First-principles data

- La$_{2}$PtAl (space group Amm2): DFT (r2SCAN) minimum Pt–Al interatomic distance 2.54 Å, minimum La–Pt interatomic distance 2.96 Å, minimum La–Al interatomic distance 3.15 Å
- RbCdScS$_{3}$ (space group P2$_{1}$/m): r²SCAN+rVV10 minimum Cd–S interatomic distance 2.45 Å, minimum Sc–S interatomic distance 2.48 Å, minimum Rb–S interatomic distance 3.28 Å